Simulation summary

formula & functional & remark & result \\
\hline
a-Si0.58Nb0.3Zr0.07Ti0.05O2.15 & r2SCAN+rVV10 & a learned potential made the glass; this method failed its lab check; its conductivities tend to be low & Allen-Feldman thermal conductivity (600 K) 0.903 W/(m K) \\
a-Zr0.87Ti0.13Ox & r2SCAN+rVV10 & a learned potential made the glass; this method failed its lab check; its conductivities tend to be low & Allen-Feldman thermal conductivity (100 K) 0.512 W/(m K); Allen-Feldman thermal conductivity (150 K) 0.740 W/(m K); Allen-Feldman thermal conductivity (200 K) 0.904 W/(m K); Allen-Feldman thermal conductivity (250 K) 1.02 W/(m K); Allen-Feldman thermal conductivity (400 K) 1.20 W/(m K); Allen-Feldman thermal conductivity (500 K) 1.25 W/(m K) \\
amorphous silicon-nitrogen-hydrogen (69 at.% Si, 16 at.% N and 15 at.% H, 2.211 g/cm3) & r2SCAN+rVV10 & a learned potential made the glass; this method failed its lab check; its conductivities tend to be low & Allen-Feldman thermal conductivity (600 K) 0.699 W/(m K) \\
a-Te0.47Ge0.34Sb0.19 & r2SCAN+rVV10 & a learned potential made the glass; this method failed its lab check; its conductivities tend to be low & Allen-Feldman thermal conductivity (100 K) 0.149 W/(m K); Allen-Feldman thermal conductivity (150 K) 0.155 W/(m K); Allen-Feldman thermal conductivity (200 K) 0.157 W/(m K); Allen-Feldman thermal conductivity (250 K) 0.158 W/(m K); Allen-Feldman thermal conductivity (400 K) 0.160 W/(m K); Allen-Feldman thermal conductivity (500 K) 0.160 W/(m K) \\
a-Ti0.4La0.34Al0.26O1.7 & r2SCAN+rVV10 & a learned potential made the glass; this method failed its lab check; its conductivities tend to be low & Allen-Feldman thermal conductivity (600 K) 1.06 W/(m K) \\
a-Se0.44Si0.32As0.24 & r2SCAN+rVV10 & a learned potential made the glass; this method failed its lab check; its conductivities tend to be low & Allen-Feldman thermal conductivity (600 K) 0.170 W/(m K) \\
amorphous silicon aluminum oxynitride (Si0.56Al0.44O1.55N0.153) & r2SCAN+rVV10 & a learned potential made the glass; this method failed its lab check; its conductivities tend to be low & Allen-Feldman thermal conductivity (100 K) 0.460 W/(m K); Allen-Feldman thermal conductivity (150 K) 0.682 W/(m K); Allen-Feldman thermal conductivity (200 K) 0.842 W/(m K); Allen-Feldman thermal conductivity (250 K) 0.960 W/(m K); Allen-Feldman thermal conductivity (400 K) 1.16 W/(m K); Allen-Feldman thermal conductivity (500 K) 1.23 W/(m K) \\
a-Te0.55Sb0.34In0.11 & r2SCAN+rVV10 & a learned potential made the glass; this method failed its lab check; its conductivities tend to be low & Allen-Feldman thermal conductivity (600 K) 0.160 W/(m K) \\
amorphous silicon aluminum oxynitride (Si0.67Al0.33O0.485N0.9) & r2SCAN+rVV10 & a learned potential made the glass; this method failed its lab check; its conductivities tend to be low & Allen-Feldman thermal conductivity (100 K) 0.504 W/(m K); Allen-Feldman thermal conductivity (150 K) 0.808 W/(m K); Allen-Feldman thermal conductivity (200 K) 1.04 W/(m K); Allen-Feldman thermal conductivity (250 K) 1.22 W/(m K); Allen-Feldman thermal conductivity (400 K) 1.52 W/(m K); Allen-Feldman thermal conductivity (500 K) 1.63 W/(m K) \\
amorphous Sb59Sn6Se35 & r2SCAN+rVV10 & a learned potential made the glass; this method failed its lab check; its conductivities tend to be low & Allen-Feldman thermal conductivity (600 K) 0.177 W/(m K) \\
a-Ge0.73Ga0.18Ta0.09O1.96 & r2SCAN+rVV10 & a learned potential made the glass; this method failed its lab check; its conductivities tend to be low & Allen-Feldman thermal conductivity (600 K) 0.632 W/(m K) \\
a-C0.51H0.29Si0.15O0.05 (2.197 g/cm3) & r2SCAN+rVV10 & a learned potential made the glass; this method failed its lab check; its conductivities tend to be low & Allen-Feldman thermal conductivity (600 K) 1.20 W/(m K) \\
amorphous Sn63Ge27Zn10 oxide & r2SCAN+rVV10 & a learned potential made the glass; this method failed its lab check; its conductivities tend to be low & Allen-Feldman thermal conductivity (600 K) 0.852 W/(m K) \\
a-Ta0.59Al0.18Zr0.18Si0.05O2.21 & r2SCAN+rVV10 & a learned potential made the glass; this method failed its lab check; its conductivities tend to be low & Allen-Feldman thermal conductivity (100 K) 0.372 W/(m K); Allen-Feldman thermal conductivity (150 K) 0.509 W/(m K); Allen-Feldman thermal conductivity (200 K) 0.610 W/(m K); Allen-Feldman thermal conductivity (250 K) 0.685 W/(m K); Allen-Feldman thermal conductivity (400 K) 0.816 W/(m K); Allen-Feldman thermal conductivity (500 K) 0.860 W/(m K) \\
a-Se0.64Sb0.25Ge0.11 & r2SCAN+rVV10 & a learned potential made the glass; this method failed its lab check; its conductivities tend to be low & Allen-Feldman thermal conductivity (100 K) 0.138 W/(m K); Allen-Feldman thermal conductivity (150 K) 0.146 W/(m K); Allen-Feldman thermal conductivity (200 K) 0.149 W/(m K); Allen-Feldman thermal conductivity (250 K) 0.151 W/(m K); Allen-Feldman thermal conductivity (400 K) 0.153 W/(m K); Allen-Feldman thermal conductivity (500 K) 0.153 W/(m K) \\
amorphous Sb29Ge28Si6S37 & r2SCAN+rVV10 & a learned potential made the glass; this method failed its lab check; its conductivities tend to be low & Allen-Feldman thermal conductivity (600 K) 0.173 W/(m K) \\
a-GaSnInOx (Ga:Sn:In = 40:40:20) & r2SCAN+rVV10 & a learned potential made the glass; this method failed its lab check; its conductivities tend to be low & Allen-Feldman thermal conductivity (600 K) 0.960 W/(m K) \\
amorphous Sn73Ga17In10 oxide & r2SCAN+rVV10 & a learned potential made the glass; this method failed its lab check; its conductivities tend to be low & Allen-Feldman thermal conductivity (100 K) 0.420 W/(m K); Allen-Feldman thermal conductivity (150 K) 0.562 W/(m K); Allen-Feldman thermal conductivity (200 K) 0.663 W/(m K); Allen-Feldman thermal conductivity (250 K) 0.735 W/(m K); Allen-Feldman thermal conductivity (400 K) 0.849 W/(m K); Allen-Feldman thermal conductivity (500 K) 0.883 W/(m K) \\
a-Y0.54Si0.27Ti0.12Hf0.07O1.73 & r2SCAN+rVV10 & a learned potential made the glass; this method failed its lab check; its conductivities tend to be low & Allen-Feldman thermal conductivity (600 K) 0.922 W/(m K) \\
a-Ta0.74Bi0.14Ti0.12O2.3 & r2SCAN+rVV10 & a learned potential made the glass; this method failed its lab check; its conductivities tend to be low & Allen-Feldman thermal conductivity (600 K) 0.817 W/(m K) \\
a-Sb-Se-Te (30 at.% Se and 10 at.% Te, balance Sb) & r2SCAN+rVV10 & a learned potential made the glass; this method failed its lab check; its conductivities tend to be low & Allen-Feldman thermal conductivity (600 K) 0.181 W/(m K) \\
a-Ge0.4Te0.37S0.23 & r2SCAN+rVV10 & a learned potential made the glass; this method failed its lab check; its conductivities tend to be low & Allen-Feldman thermal conductivity (600 K) 0.160 W/(m K) \\
a-Si0.92Ca0.08O1.92 & r2SCAN+rVV10 & a learned potential made the glass; this method failed its lab check; its conductivities tend to be low & Allen-Feldman thermal conductivity (600 K) 1.18 W/(m K) \\
amorphous Ge44Si13S30Te13 & r2SCAN+rVV10 & a learned potential made the glass; this method failed its lab check; its conductivities tend to be low & Allen-Feldman thermal conductivity (600 K) 0.226 W/(m K) \\
a-Hf0.55Al0.25Si0.13Ti0.07O1.88 & r2SCAN+rVV10 & a learned potential made the glass; this method failed its lab check; its conductivities tend to be low & Allen-Feldman thermal conductivity (100 K) 0.362 W/(m K); Allen-Feldman thermal conductivity (150 K) 0.521 W/(m K); Allen-Feldman thermal conductivity (200 K) 0.645 W/(m K); Allen-Feldman thermal conductivity (250 K) 0.739 W/(m K); Allen-Feldman thermal conductivity (400 K) 0.899 W/(m K); Allen-Feldman thermal conductivity (500 K) 0.951 W/(m K) \\
a-Se0.52Ge0.4Te0.08 & r2SCAN+rVV10 & a learned potential made the glass; this method failed its lab check; its conductivities tend to be low & Allen-Feldman thermal conductivity (600 K) 0.165 W/(m K) \\
a-Si0.75P0.25O2.12 & r2SCAN+rVV10 & a learned potential made the glass; this method failed its lab check; its conductivities tend to be low & Allen-Feldman thermal conductivity (600 K) 0.976 W/(m K) \\
a-Sn0.31Zn0.3Si0.24Ga0.15O1.63 & r2SCAN+rVV10 & a learned potential made the glass; this method failed its lab check; its conductivities tend to be low & Allen-Feldman thermal conductivity (100 K) 0.403 W/(m K); Allen-Feldman thermal conductivity (150 K) 0.524 W/(m K); Allen-Feldman thermal conductivity (200 K) 0.601 W/(m K); Allen-Feldman thermal conductivity (250 K) 0.654 W/(m K); Allen-Feldman thermal conductivity (400 K) 0.738 W/(m K); Allen-Feldman thermal conductivity (500 K) 0.764 W/(m K) \\
amorphous Ge44Si23Se33 & r2SCAN+rVV10 & a learned potential made the glass; this method failed its lab check; its conductivities tend to be low & Allen-Feldman thermal conductivity (600 K) 0.253 W/(m K) \\
a-Te-Se-Ge (30 at.% Se and 10 at.% Ge, balance Te) & r2SCAN+rVV10 & a learned potential made the glass; this method failed its lab check; its conductivities tend to be low & Allen-Feldman thermal conductivity (100 K) 0.124 W/(m K); Allen-Feldman thermal conductivity (150 K) 0.128 W/(m K); Allen-Feldman thermal conductivity (200 K) 0.130 W/(m K); Allen-Feldman thermal conductivity (250 K) 0.131 W/(m K); Allen-Feldman thermal conductivity (400 K) 0.132 W/(m K); Allen-Feldman thermal conductivity (500 K) 0.132 W/(m K) \\
amorphous Ga52Si28W20 oxide & r2SCAN+rVV10 & a learned potential made the glass; the cells have voids; this method failed its lab check; its conductivities tend to be low & Allen-Feldman thermal conductivity (600 K) 0.616 W/(m K) \\
a-La$_{0.75}$Mg$_{0.25}$O$_{x}$ & r2SCAN+rVV10 & a learned potential made the glass; this method failed its lab check; its conductivities tend to be low & Allen-Feldman thermal conductivity (100 K) 0.420 W/(m K); Allen-Feldman thermal conductivity (150 K) 0.559 W/(m K); Allen-Feldman thermal conductivity (200 K) 0.649 W/(m K); Allen-Feldman thermal conductivity (250 K) 0.708 W/(m K); Allen-Feldman thermal conductivity (400 K) 0.792 W/(m K); Allen-Feldman thermal conductivity (500 K) 0.816 W/(m K) \\